Calculated properties

Formula	Symmetry	System	Functional	Remark	Result
Mg5SSe4	Cmc2_1	(100) facet	r2SCAN	-	E_surf 0.53 J/m2
Bi15O48SrTi12	P1	-	r2SCAN shifted to the HSE06 gap	-	principal index of refraction at λ = 589 nm with vibration direction 40° from c 2.47; refractive index n at 45° from [010] (λ = 589 nm) 2.56; refractive index n at 45° from [100] (λ = 589 nm) 2.60
Al3As7Ga4	R3	neutral Ga_As center (next to 2 Al and 2 Ga), simulation box of 56 atoms	r2SCAN	-	mean radial displacement of the defect's first coordination shell (positive outward) -0.007 angstrom; displacement d_max of the most displaced host atom 0.042 angstrom
PbZr0.75Ti0.25O3/SrZr0.75Ti0.25O3 on PbZr0.75Ti0.25O3(001)	-	-	a dielectric-dependent hybrid with spin–orbit coupling	this method failed a lab check: barrier for electrons	conduction band discontinuity ΔEc (positive if higher in the second layer) 0.379 eV
Ba2F18Ni7	P-1	-	r2SCAN+U	-	magnetization M 0.07 μB/atom
Pt2ScSi	Cmcm	-	r2SCAN	-	resistivity–mean free path product along the worst axis 35.4 ×10⁻¹⁶ Ω m²
Zn7Se4S2Te	Cm	-	HSE06	-	average distance from Se to its 4 nearest neighbors 2.471 angstrom; average distance from S to its 4 nearest neighbors 2.374 angstrom
CuHgSbSe3	P213	-	r2SCAN+rVV10	-	magnetization M 0.00 μB/atom
ZrPt2Cu	Pmmn	-	r2SCAN	-	compression modulus 202 GPa
As2S5	C2/c	-	r2SCAN+rVV10	-	mean atoms-in-molecules (AIM) charge on As 0.89 e; mean atoms-in-molecules (AIM) charge on S -0.36 e
STeZn2	P-4m2	-	HSE06	-	calculated minimum vertical gap between the valence and conduction bands 1.93 eV
Cu4RhSc	F-43m	-	r2SCAN	-	ħω_p 3.95 eV; rms band velocity at the Fermi level 3.70 ×10⁵ m/s; electrical resistivity times electron MFP 12.6 ×10⁻¹⁶ Ω m²